First-principles data

Q: What does r2SCAN give for ZnTa2O5 (No. 65)?
A: The cell volume is 2232 Å³, the number of formula units Z is 20 and the volume per atom is 13.95 Å³.

Task: estimate the r2SCAN+U result for BaNi4O8 (No. 166).
Answer: unit cell volume (hexagonal axes) 532.4 Å³, number of formula units Z 3 and volume per atom 13.65 Å³

Task: estimate the MACE-MPA-0 (machine-learned potential) result for OsAlO4 (No. 14).
Answer: unit cell volume (Z = 2) 119.5 Å³

Q: What does r2SCAN+rVV10 give for Sr2CaInO (P4/mmm)?
A: The unit-cell volume (5 atoms) is 130.6 Å³ and the volume per atom is 26.12 Å³.

Q: What does r2SCAN give for Ti3NbIr2 (No. 99)?
A: The volume of the unit cell (6 atoms) is 93.90 Å³ and the volume per atom is 15.65 Å³.

Task: estimate the r2SCAN result for A15 Mo3Re.
Answer: conventional cell volume 124.4 Å³ and number of atoms in the cell 8

Q: What does r2SCAN+rVV10 give for KCdSb (Pnma)?
A: The volume of the unit cell is 356.4 Å³ and the number of formula units Z is 4.

Q: What does r2SCAN give for Sc6SbAs2Se3 (No. 12)?
A: The cell volume (Z = 2) is 509.9 Å³ and the volume per atom is 21.24 Å³.